First-principles data

PET-OMAD-S (machine-learned potential) run on Cd2ZnS2Se (Imm2) finished: conventional cell volume = 286.3 Å³, number of atoms in the cell = 12
r²SCAN run on Ga2O3 (R3m) finished: conventional cell volume (hexagonal axes) = 154.0 Å³, number of formula units Z = 3
PBEsol run on Al4PAs3 (Pmm2) finished: conventional cell volume = 178.6 Å³, number of formula units Z = 1, volume per atom = 22.32 Å³
HSE06+D3 run on γ-CuI finished: conventional cell volume = 212.2 Å³, number of atoms in the cell = 8, volume per atom = 26.53 Å³
r2SCAN+rVV10 run on NbSe2Br2 (C2/m) finished: conventional cell volume (Z = 4) = 514.8 Å³
r²SCAN run on NpGa2 (P4332) finished: conventional cell volume = 273.1 Å³, number of formula units Z = 4
PBEsol run on Ba2LaIrO6 (C2/m) finished: conventional cell volume = 309.8 Å³, number of atoms in the cell = 20
PBEsol run on NaAgAl2S2Te2 (C2) finished: conventional cell volume = 408.2 Å³, number of formula units Z = 2
MACE-MPA-0 (machine-learned potential) run on In3ScO6 (R3) finished: conventional cell volume (hexagonal axes) = 388.0 Å³, number of atoms in the cell = 30
vdW-DF3-opt2 run on TaS2IBr (P-1) finished: conventional cell volume (Z = 2) = 262.2 Å³
PBEsol run on Au3Al2GaSe6 (C2/m) finished: conventional cell volume (24 atoms) = 547.5 Å³, volume per atom = 22.81 Å³
r²SCAN run on ζ-Ta4C3 finished: conventional cell volume (hexagonal axes, 21 atoms) = 257.7 Å³, volume per atom = 12.27 Å³
r2SCAN+U run on Ti6VO12 (P-1) finished: conventional cell volume (Z = 2) = 387.6 Å³
MACE-MPA-0 (machine-learned potential) run on Ta2Mn3Ni (P63/mmc) finished: conventional cell volume = 156.1 Å³, number of formula units Z = 2, volume per atom = 13.01 Å³
r2SCAN+U run on Fe2OF3 (Amm2) finished: conventional cell volume = 139.2 Å³, number of formula units Z = 2
r²SCAN run on Hf5Si3 (I4/mcm) finished: conventional cell volume (32 atoms) = 583.7 Å³
HSE06 run on IrRhNi2Al4 (R-3m) finished: conventional cell volume (hexagonal axes) = 303.8 Å³, number of atoms in the cell = 24, volume per atom = 12.66 Å³
r²SCAN run on Zr3TiNb2Sn2Pb (Amm2) finished: conventional cell volume = 385.4 Å³, number of formula units Z = 2
PBEsol run on ZnGeN2 (P3m1) finished: conventional cell volume = 46.10 Å³, number of atoms in the cell = 4, volume per atom = 11.52 Å³
r2SCAN+rVV10 run on Ge2Sb4SeTe7 (Cm) finished: conventional cell volume = 854.4 Å³, number of atoms in the cell = 28
PBEsol run on TaMo3 (P4/nmm) finished: conventional cell volume (8 atoms) = 126.8 Å³
r²SCAN run on Sc2Mn3RuSi4 (C222) finished: conventional cell volume = 301.2 Å³, number of formula units Z = 2
LDA run on PbSi3 (R3m) finished: conventional cell volume (hexagonal axes) = 279.4 Å³, number of formula units Z = 3
HSE06 run on ZrTi2O (Cmmm) finished: conventional cell volume (8 atoms) = 117.1 Å³
HISS run on Hf2RuGe (P21/m) finished: conventional cell volume = 146.3 Å³, number of formula units Z = 2
r2SCAN+rVV10 run on Ag2BaS2 (P-3m1) finished: conventional cell volume (Z = 1) = 118.2 Å³
PET-OMAD-S (machine-learned potential) run on In4GaAlAsP5 (Cm) finished: conventional cell volume (24 atoms) = 576.5 Å³, volume per atom = 24.02 Å³
HSE06 run on Cu4Si2TeSe5 (P1) finished: conventional cell volume (12 atoms) = 262.4 Å³
r2SCAN+U run on Gd3CuO6 (Cmmm) finished: conventional cell volume = 285.2 Å³, number of formula units Z = 2, volume per atom = 14.26 Å³
r2SCAN+rVV10 run on RaSrCaFeS6 (F-43m) finished: conventional cell volume (Z = 4) = 942.8 Å³, volume per atom = 23.57 Å³
PET-OMat-S (machine-learned potential) run on Pb4GeSi7 (P3m1) finished: conventional cell volume (12 atoms) = 318.3 Å³
r2SCAN+rVV10 run on Ag2ZnPtS4 (P1) finished: conventional cell volume (80 atoms) = 1558 Å³